{"formula": "Y-Ni-Cu-Sn compound YNiCuSn", "sg": "F-43m, No. 216", "xc": "r2SCAN meta-GGA", "mean Bader charge on yttrium atoms [e]": 1.55, "mean Bader charge on nickel atoms [e]": -0.73, "mean Bader charge on copper atoms [e]": -0.44, "mean Bader charge on tin atoms [e]": -0.37}
{"formula": "Hf-Ti-Ni compound Hf2TiNi2", "sg": "Immm, No. 71", "xc": "r2SCAN meta-GGA", "mean Bader charge on hafnium atoms [e]": 1.26, "mean Bader charge on titanium atoms [e]": 0.87, "mean Bader charge on nickel atoms [e]": -1.69}
{"formula": "Mo3Rh5", "sg": "Amm2", "xc": "r2SCAN meta-GGA", "mean Bader charge on molybdenum atoms [e]": 0.78, "mean Bader charge on rhodium atoms [e]": -0.47}
{"formula": "strontium palladium germanide (Sr4Pd3Ge)", "sg": "Pmm2, No. 25", "xc": "r2SCAN meta-GGA", "mean Bader charge on strontium atoms [e]": 1.31, "mean Bader charge on palladium atoms [e]": -1.36, "mean Bader charge on germanium atoms [e]": -1.16}
{"formula": "V2CoPd6", "sg": "Fmmm", "xc": "r2SCAN meta-GGA", "mean Bader charge on vanadium atoms [e]": 1.21, "mean Bader charge on cobalt atoms [e]": 0.23, "mean Bader charge on palladium atoms [e]": -0.44}
{"formula": "tantalum chromium zinc carbide (Ta2Cr4Zn3C3)", "sg": "C2/c, No. 15", "xc": "r2SCAN meta-GGA", "mean Bader charge on tantalum atoms [e]": 1.46, "mean Bader charge on chromium atoms [e]": 0.89, "mean Bader charge on zinc atoms [e]": -0.45, "mean Bader charge on carbon atoms [e]": -1.72}
{"formula": "La3AuGeS7", "sg": "P63, No. 173", "xc": "r2SCAN meta-GGA", "mean Bader charge on lanthanum atoms [e]": 1.95, "mean Bader charge on gold atoms [e]": 0.00, "mean Bader charge on germanium atoms [e]": 1.44, "mean Bader charge on sulfur atoms [e]": -1.04}
{"formula": "calcium nickel silicide (CaNi2Si3)", "sg": "C2/m, No. 12", "xc": "r2SCAN meta-GGA", "mean Bader charge on calcium atoms [e]": 1.35, "mean Bader charge on nickel atoms [e]": -0.66, "mean Bader charge on silicon atoms [e]": -0.01}
{"formula": "Ti-Pt-Ga compound Ti6PtGa5", "sg": "Immm, No. 71", "xc": "r2SCAN meta-GGA", "mean Bader charge on titanium atoms [e]": 1.05, "mean Bader charge on platinum atoms [e]": -1.95, "mean Bader charge on gallium atoms [e]": -0.87}
{"formula": "dichromium carbide (Cr2C)", "sg": "R-3m, No. 166", "xc": "r2SCAN meta-GGA", "mean Bader charge on chromium atoms [e]": 0.82, "mean Bader charge on carbon atoms [e]": -1.63}
{"formula": "Zr-Cu-Zn compound ZrCu6Zn6", "sg": "Immm, No. 71", "xc": "r2SCAN meta-GGA", "mean Bader charge on zirconium atoms [e]": 1.58, "mean Bader charge on copper atoms [e]": -0.28, "mean Bader charge on zinc atoms [e]": 0.01}
{"formula": "WO(P2O7)", "sg": "C2/m", "xc": "r2SCAN+rVV10", "mean Bader charge on tungsten atoms [e]": 3.20, "mean Bader charge on phosphorus atoms [e]": 3.91, "mean Bader charge on oxygen atoms [e]": -1.38}
{"formula": "palladium platinum telluride (PdPtTe4)", "sg": "P2/m, No. 10", "xc": "r2SCAN+rVV10", "mean Bader charge on palladium atoms [e]": -0.17, "mean Bader charge on platinum atoms [e]": -0.45, "mean Bader charge on tellurium atoms [e]": 0.15}
{"formula": "Mg11Ag4Zn9", "sg": "Cmmm", "xc": "r2SCAN meta-GGA", "mean Bader charge on magnesium atoms [e]": 1.54, "mean Bader charge on silver atoms [e]": -1.32, "mean Bader charge on zinc atoms [e]": -1.30}
{"formula": "sodium manganese oxide (Na2Mn2O3)", "sg": "P43212, No. 96", "xc": "r2SCAN+U", "mean Bader charge on sodium atoms [e]": 0.86, "mean Bader charge on manganese atoms [e]": 1.36, "mean Bader charge on oxygen atoms [e]": -1.47}
{"formula": "Ni2ZnAl2", "sg": "P4/mbm", "xc": "r2SCAN meta-GGA", "mean Bader charge on nickel atoms [e]": -1.88, "mean Bader charge on zinc atoms [e]": 0.10, "mean Bader charge on aluminum atoms [e]": 1.82}